MnAu5 (#123) by r²SCAN -> unit cell volume (Z = 1) 103.3 Å³
K2TlCrF6 (#225) by GGA-PBE -> unit cell volume 750.3 Å³, number of atoms in the cell 40
CaTi3Bi4 (Fmmm) by r²SCAN -> unit cell volume 1561 Å³, number of formula units Z 8
Y2Pd6In (#164) by HSE -> unit cell volume 169.7 Å³, number of formula units Z 1, volume per atom 18.86 Å³
BaIrAsO6 (#149) by GGA-PBEsol -> unit cell volume 129.0 Å³, number of atoms in the cell 9
Ce2Ni3BeSi4 (#115) by r²SCAN -> unit cell volume 150.5 Å³, number of formula units Z 1, volume per atom 15.05 Å³
SrCa4Ag5 (P4/mmm) by N12 -> unit cell volume 257.6 Å³, number of atoms in the cell 10
Al8N2P4SbAs (Amm2) by PET-OMAD-S (machine-learned potential) -> unit cell volume 586.4 Å³, number of atoms in the cell 32, volume per atom 18.32 Å³